CoPb2I6 (C2/m) / M08-SO (remark: another spin order may be lower) / net magnetic moment per f.u.: 3.00 Bohr magnetons
GdSnS (P4/nmm, #129) / DFT-r2SCAN (remark: another spin order may be lower) / net magnetic moment per f.u.: 7.06 Bohr magnetons
Ba2SrAlSi2 (Ibam, #72) / DFT-r2SCAN / net magnetic moment per f.u.: 1.0 Bohr magnetons
Ba3YFe2O9 (P-3m1, #164) / r2SCAN+U / net magnetic moment per f.u.: 7.00 Bohr magnetons
stannite CuZn2GaSe4 / DFT-r2SCAN / net magnetic moment per f.u.: 0.00 Bohr magnetons
Sc2GeSb (R-3m, #166) / DFT-r2SCAN / net magnetic moment per f.u.: 0.00 Bohr magnetons
Pt2Ga3 (P-3m1, #164) / DFT-PBEsol / net magnetic moment per f.u.: 0.00 Bohr magnetons
K2SnSe3 (Cmce, #64) / r2SCAN+rVV10 / net magnetic moment per f.u.: 0.00 Bohr magnetons